{"compound": "monoclinic Sb3 Sc1 Se2 Te4", "space_group": "Pm", "method": "rev-vdW-DF2", "unit cell volume (10 atoms) [Å³]": 312.9}
{"compound": "Sr2BiSnSe5", "space_group": "Cmc21", "method": "r²SCAN+rVV10", "unit cell volume (36 atoms) [Å³]": 1034}
{"compound": "tetragonal ordered Cd0.5Zn0.5Se", "space_group": "P-4m2", "method": "revPBE", "unit cell volume (4 atoms) [Å³]": 108.7}
{"compound": "Si2B2O7", "space_group": "C2", "method": "r2SCAN meta-GGA", "unit cell volume [Å³]": 304.7, "number of atoms in the cell": 22, "volume per atom [Å³]": 13.85}
{"compound": "Cd2STe", "space_group": "Cm", "method": "PET-OMat-S (machine-learned potential)", "unit cell volume (16 atoms) [Å³]": 495.6}
{"compound": "hexagonal Cu1 Sn1 Zr1", "space_group": "P-6m2", "method": "optPBE-vdW", "unit cell volume (6 atoms) [Å³]": 116.0}
{"compound": "orthorhombic Ge1 Si1", "space_group": "Amm2", "method": "Tersoff (force field)", "unit cell volume [Å³]": 340.4, "number of formula units Z": 8, "volume per atom [Å³]": 21.28}
{"compound": "Li2InCl3", "space_group": "Immm", "method": "DFT (PBEsol)", "unit cell volume [Å³]": 258.2, "number of atoms in the cell": 12, "volume per atom [Å³]": 21.52}
{"compound": "anatase titanium dioxide", "method": "PBEsol+U", "unit cell volume (Z = 4) [Å³]": 138.3, "volume per atom [Å³]": 11.53}
{"compound": "orthorhombic Cd2 S3 Zn1", "space_group": "Cmc2_1", "method": "PET-MAD-S 1.6 (machine-learned potential)", "unit cell volume [Å³]": 557.6, "number of formula units Z": 4}
{"compound": "BiGeI", "space_group": "R-3m", "method": "rev-vdW-DF2", "unit cell volume (hexagonal axes) [Å³]": 698.0, "number of atoms in the cell": 18, "volume per atom [Å³]": 38.78}
{"compound": "tetragonal Ag2 Al1 Ga1 Te4", "space_group": "I-4", "method": "r2SCAN meta-GGA", "unit cell volume [Å³]": 490.6, "number of formula units Z": 2}
{"compound": "NaLi2NpO4", "space_group": "Cm", "method": "r2SCAN meta-GGA", "unit cell volume [Å³]": 183.2, "number of formula units Z": 2}
{"compound": "antifluorite Li2S", "space_group": "Fm-3m", "method": "DFT (PBEsol)", "unit cell volume [Å³]": 180.7, "number of atoms in the cell": 12}
{"compound": "tetragonal Cu1 Mn1 Sb1", "space_group": "I-4m2", "method": "PET-OMat-S (machine-learned potential)", "unit cell volume (6 atoms) [Å³]": 113.8, "volume per atom [Å³]": 18.96}
{"compound": "triclinic C16H22Br6F2P2Sn", "space_group": "P-1", "method": "vdW-DF2", "unit cell volume [Å³]": 693.8, "number of atoms in the cell": 49, "volume per atom [Å³]": 14.16}
{"compound": "ScTeCl", "space_group": "C2/m", "method": "r²SCAN+rVV10", "unit cell volume [Å³]": 341.9, "number of formula units Z": 4}
{"compound": "Al7N2P2Sb3", "space_group": "R3m", "method": "r2SCAN meta-GGA", "unit cell volume (hexagonal axes, Z = 3) [Å³]": 876.8}
{"compound": "monoclinic Ni7 Ti2", "space_group": "C2/m", "method": "r2SCAN meta-GGA", "unit cell volume (Z = 2) [Å³]": 209.3}
{"compound": "CeNiSn", "space_group": "P63/mmc", "method": "DFT (PBE)", "unit cell volume [Å³]": 138.0, "number of atoms in the cell": 6}
{"compound": "GeGa4Se7", "space_group": "P-3m1", "method": "rev-vdW-DF2", "unit cell volume (Z = 1) [Å³]": 264.6}
{"compound": "MgThN2", "space_group": "Pmmn", "method": "HSE06 hybrid DFT", "unit cell volume (Z = 2) [Å³]": 125.7}
{"compound": "trigonal Be3 Mg3 Se5 Te1", "space_group": "P3m1", "method": "r2SCAN meta-GGA", "unit cell volume (Z = 1) [Å³]": 270.9}
{"compound": "rock-salt EuS", "space_group": "Fm-3m", "method": "r²SCAN+D3", "unit cell volume [Å³]": 198.6, "number of atoms in the cell": 8}